Simulation summary

According to r²SCAN, VAl$_{4}$C$_{4}$ (P2$_{1}$/m) (remark: the magnetic order is undecided) has a total magnetic moment of 1.02 μB per formula unit.
According to r²SCAN, W$_{3}$IrPt$_{2}$ (P$\bar{6}$m2) has a total magnetic moment of 0.00 μB per formula unit.
According to r²SCAN, Sc$_{6}$Pd$_{2}$S (P2$_{1}$/c) has a total magnetic moment of 1.54 μB per formula unit.
According to r²SCAN, Hf$_{4}$N$_{3}$ (R$\bar{3}$m) has a total magnetic moment of 0.00 μB per formula unit.